Within r²SCAN+SOC, conduction electrons in PZT 75/25 (Cm, monoclinic) is found to have a max. power factor/τ (Seebeck magnitude ≥ 100 μV/K, T = 300 K) of 5.4 ×10¹⁰ W/(m K² s). Within r²SCAN+SOC, holes in MgZn2O3 (Imm2) is found to have a maximum S²σ/τ at room temperature of 17 ×10¹⁰ W/(m K² s), a maximum S²σ/τ at 600 K of 45 ×10¹⁰ W/(m K² s) and a maximum S²σ/τ at 900 K of 68 ×10¹⁰ W/(m K² s). Within HSE06+SOC, valence-band holes in ZnSiSb$_{2}$ (I-42d, tetragonal) is found to have a max. power factor/τ (Seebeck magnitude ≥ 100 μV/K, T = 600 K) of 15 ×10¹⁰ W/(m K² s) and a max. power factor/τ (Seebeck magnitude ≥ 100 μV/K, T = 900 K) of 35 ×10¹⁰ W/(m K² s). Conduction electrons in Li$_{2}$SnS$_{3}$ (C2/c, monoclinic) was studied in r²SCAN+SOC, where its maximum S²σ/τ at room temperature equals 9.1 ×10¹⁰ W/(m K² s), its maximum S²σ/τ at 600 K equals 19 ×10¹⁰ W/(m K² s) and its maximum S²σ/τ at 900 K equals 24 ×10¹⁰ W/(m K² s). Electrons in α-Bi2O3 (P21/c) was studied in HSE06+SOC, where its maximum S²σ/τ at room temperature equals 12 ×10¹⁰ W/(m K² s), its maximum S²σ/τ at 600 K equals 28 ×10¹⁰ W/(m K² s) and its maximum S²σ/τ at 900 K equals 36 ×10¹⁰ W/(m K² s). Within HSE06+SOC, electrons in Rb2Pd3S4 (Fmmm) is found to have a maximum S²σ/τ at room temperature of 21 ×10¹⁰ W/(m K² s), a maximum S²σ/τ at 600 K of 40 ×10¹⁰ W/(m K² s) and a maximum S²σ/τ at 900 K of 46 ×10¹⁰ W/(m K² s). Electrons in SiO2 (C2221) was studied in r²SCAN+SOC, where its maximum S²σ/τ at room temperature equals 3.1 ×10¹⁰ W/(m K² s), its maximum S²σ/τ at 600 K equals 8.7 ×10¹⁰ W/(m K² s) and its maximum S²σ/τ at 900 K equals 16 ×10¹⁰ W/(m K² s). Valence-band holes in Ta$_{9}$VO$_{25}$ (I-4, tetragonal) was studied in HSE06+SOC (remark: The holes are so heavy that they may hop rather than move in bands, which the calculation assumes), where its maximum S²σ/τ at room temperature equals 3.5 ×10¹⁰ W/(m K² s), its maximum S²σ/τ at 600 K equals 8.0 ×10¹⁰ W/(m K² s) and its maximum S²σ/τ at 900 K equals 11 ×10¹⁰ W/(m K² s). Valence-band holes in rock-salt calcium selenide was studied in r²SCAN+SOC, where its maximum S²σ/τ at room temperature equals 5.7 ×10¹⁰ W/(m K² s), its maximum S²σ/τ at 600 K equals 15 ×10¹⁰ W/(m K² s) and its maximum S²σ/τ at 900 K equals 30 ×10¹⁰ W/(m K² s). Within r²SCAN+SOC, conduction electrons in tungsten difluoride dioxide (Cmcm, orthorhombic) is found to have a maximum S²σ/τ at room temperature of 13 ×10¹⁰ W/(m K² s), a maximum S²σ/τ at 600 K of 24 ×10¹⁰ W/(m K² s) and a maximum S²σ/τ at 900 K of 35 ×10¹⁰ W/(m K² s). Within HSE06+SOC, valence-band holes in sodium hexahydroxyplatinate(IV) (P-3, trigonal) (remark: The holes are so heavy that they may hop rather than move in bands, which the calculation assumes) is found to have a maximum S²σ/τ at room temperature of 9.8 ×10¹⁰ W/(m K² s), a maximum S²σ/τ at 600 K of 7.2 ×10¹⁰ W/(m K² s) and a maximum S²σ/τ at 900 K of 5.5 ×10¹⁰ W/(m K² s). Conduction electrons in Pb$_{2}$B$_{2}$O$_{5}$ (P1, triclinic) was studied in HSE06+SOC, where its maximum S²σ/τ at room temperature equals 5.7 ×10¹⁰ W/(m K² s), its maximum S²σ/τ at 600 K equals 14 ×10¹⁰ W/(m K² s) and its maximum S²σ/τ at 900 K equals 19 ×10¹⁰ W/(m K² s). Conduction electrons in YAlC (Cmcm, orthorhombic) was studied in r²SCAN+SOC (remark: The undoped crystal's own electrons and holes change the coefficient by 10 μV/K or more up to 10²¹ per cm³ at 300 K, up to 10²¹ at 600 K and up to 10²¹ at 900 K, and the second set's often at heavier doping and lower temperature too. Those values hang on the overlap, and on giving electrons and holes the same relaxation time. r2SCAN can close a real gap. HSE06 gives these bands no gap), where its maximum S²σ/τ at room temperature equals 1.3 ×10¹⁰ W/(m K² s), its maximum S²σ/τ at 600 K equals 3.5 ×10¹⁰ W/(m K² s) and its maximum S²σ/τ at 900 K equals 5.4 ×10¹⁰ W/(m K² s). Within HSE06+SOC, electrons in AgGaOS (P21/c) is found to have a maximum S²σ/τ at 600 K of 8.9 ×10¹⁰ W/(m K² s) and a maximum S²σ/τ at 900 K of 18 ×10¹⁰ W/(m K² s). Holes in YScGe2O7 (C2) was studied in r²SCAN+SOC, where its maximum S²σ/τ at room temperature equals 10 ×10¹⁰ W/(m K² s), its maximum S²σ/τ at 600 K equals 18 ×10¹⁰ W/(m K² s) and its maximum S²σ/τ at 900 K equals 20 ×10¹⁰ W/(m K² s). Conduction electrons in Li$_{2}$BaCd$_{2}$Ge$_{2}$ (R-3m, rhombohedral) was studied in r²SCAN+SOC (remark: The undoped crystal's own electrons and holes change the coefficient by 10 μV/K or more up to 10²¹ per cm³ at 300 K, up to 10²¹ at 600 K and up to 10²¹ at 900 K, and the second set's often at heavier doping and lower temperature too. Those values hang on the overlap, and on giving electrons and holes the same relaxation time. r2SCAN can close a real gap. HSE06 gives these bands no gap), where its maximum S²σ/τ at 600 K equals 3.3 ×10¹⁰ W/(m K² s) and its maximum S²σ/τ at 900 K equals 3.8 ×10¹⁰ W/(m K² s).